Simulation summary

Nb2VAlB8 (P6/mmm); r²SCAN (remark: metallic, and in good metals electrons carry most of the heat); ratio of bulk modulus to shear modulus 1.37; compressional wave velocity 9.56 km s⁻¹; shear-wave speed cs 5.82 km s⁻¹; Debye sound velocity vD 6.43 km s⁻¹; Debye temperature 930 K; minimum lattice thermal conductivity 2.8 W/mK
K3Ag2PbF9 (P-3m1); r²SCAN; density of states at the Fermi level 0.28 per eV per atom
Cu2CdSiSeS3 (Pmn21), random-alloy phase; r²SCAN; E_form -0.59 eV atom⁻¹
BaCu2O2 (I41/amd), interstitial H; r2SCAN with HSE06 band edges; number of unpaired electrons in the +1 charge state 0.00; number of unpaired electrons in the 0 charge state 1; number of unpaired electrons in the -1 charge state 0.00
Fr3Te2Se2 (P-1); r2SCAN+rVV10; mean net atomic charge of Fr from Bader analysis 0.78 e; mean net atomic charge of Te from Bader analysis -0.50 e; mean net atomic charge of Se from Bader analysis -0.67 e
Rh3Zn2In2 (C2/m); r²SCAN; unscreened Drude plasma frequency ħω_p 5.10 eV; smallest principal value of unscreened ħω_p 3.95 eV; lowest-energy plasmon 13.46 eV; LSPR quality factor −ε′/ε″ (λ = 633 nm) 0.29; αs (opaque sample) 42 %; visible transmittance T_vis at a film thickness of 10 nm 31 %
KOsBr6 (R-3m); r2SCAN+rVV10; energy above the convex hull 23 meV/atom; cohesion energy 2.96 eV atom⁻¹; density 4.79 g/cm^3; formation energy with SOC -0.659 eV atom⁻¹
PdAg6Au2 (C2/m); r²SCAN; real part of the dielectric constant at a wavelength of 633 nm -12; imaginary permittivity ε″ at 633 nm 7.0